Simulation summary

Within r2SCAN, Pd₇Se₂ in P2₁/c, no. 14 is found to have a principal plasma energy ratio ħω_p,mid/ħω_p,max of 0.99, a planar-surface αs of 43 %, a daylight transmittance at a film thickness of 10 nm of 27 %, a −ε′/ε″ (633 nm) of 0.06, a reflectivity at 633 nm of 53 % and a reflectance difference between polarizations at 633 nm of 3 points.
Within r2SCAN, Ni₂Al₅Te₂ in P3̄m1, no. 164 is found to have a principal plasma energy ratio ħω_p,mid/ħω_p,max of 1, a planar-surface αs of 60 %, a daylight transmittance at a film thickness of 10 nm of 40 %, a −ε′/ε″ (250 nm) of 0.27, a reflectivity at 250 nm of 54 % and a reflectance difference between polarizations at 250 nm of 1 points.